| Formula | Space group | Method | Result |
|---|---|---|---|
| NiPt2Zr3Si3 | P3m1, No. 156 | r2SCAN meta-GGA | volume of the conventional unit cell (9 atoms) 162.9 Å³ |
| PbB2Se2S2 | C2 | r2SCAN meta-GGA | unit-cell volume (Z = 2) 292.1 Å³; volume per atom 20.86 Å³ |
| TiTa2Mo3 | P4/mmm | EAM (force field) | unit cell volume 99.55 Å³; number of atoms in the cell 6; volume per atom 16.59 Å³ |
| BiAuCa2 | Fm-3m, No. 225 | DFT-LDA | unit cell volume 402.9 Å³; number of formula units Z 4 |
| WTiSc | Imma, No. 74 | r2SCAN meta-GGA | unit-cell volume 227.4 Å³; number of formula units Z 4 |
| Hf11PdN16 | P2, No. 3 | r2SCANh | unit cell volume (28 atoms) 308.6 Å³; volume per atom 11.02 Å³ |
| lithium zinc arsenide (LiZnAs) | P63/mmc, No. 194 | r2SCAN meta-GGA | unit cell volume (6 atoms) 109.1 Å³ |
| RuSe2 | Pnnm | DFT (PBE) | unit cell volume 112.0 Å³; number of formula units Z 2 |
| sodium zinc fluoride (NaZnF3) | Pnma, No. 62 | r2SCAN meta-GGA | unit cell volume 230.8 Å³; number of atoms in the cell 20 |
| Ga3Nb5C | P63/mcm, No. 193 | SevenNet-0 (machine-learned potential) | cell volume (Z = 2) 284.0 Å³; volume per atom 15.78 Å³ |
| WSiC2 | R3m | PET-MAD-S 1.6 (machine-learned potential) | cell volume (hexagonal axes) 136.7 Å³; number of formula units Z 3 |
| Pd6PaLi | Fm-3m, No. 225 | r2SCAN meta-GGA | volume of the unit cell (Z = 4) 511.7 Å³; volume per atom 15.99 Å³ |